Calculations on Pr3Pt4 (R-3) with r2SCAN yield a plasma frequency of 2.64 eV, a rms Fermi velocity of 3.67 ×10⁵ m/s, a resistivity times mean free path of 28.7 ×10⁻¹⁶ Ω m², a lowest plasma frequency of 2.27 eV, a highest plasma frequency of 3.25 eV and a resistivity times mean free path along best axis of 20.5 ×10⁻¹⁶ Ω m².

Calculations on AuGaNb (P21/m) with r2SCAN yield a plasma frequency of 4.63 eV, a rms Fermi velocity of 6.40 ×10⁵ m/s, a resistivity times mean free path of 15.2 ×10⁻¹⁶ Ω m², a lowest plasma frequency of 3.80 eV, a highest plasma frequency of 5.69 eV and a resistivity times mean free path along best axis of 10.3 ×10⁻¹⁶ Ω m².

Calculations on Fe5Co (P-1) with r2SCAN yield a plasma frequency of 6.17 eV, a rms Fermi velocity of 5.59 ×10⁵ m/s, a resistivity times mean free path of 9.31 ×10⁻¹⁶ Ω m², a lowest plasma frequency of 5.97 eV, a highest plasma frequency of 6.36 eV and a resistivity times mean free path along best axis of 8.76 ×10⁻¹⁶ Ω m².

With r2SCAN, we obtain for Cu2Ga2Hf2NiPd (P-4m2) a plasma frequency of 3.77 eV, a rms Fermi velocity of 4.99 ×10⁵ m/s, a resistivity times mean free path of 17.9 ×10⁻¹⁶ Ω m², a lowest plasma frequency of 3.60 eV, a highest plasma frequency of 3.85 eV and a resistivity times mean free path along best axis of 17.1 ×10⁻¹⁶ Ω m².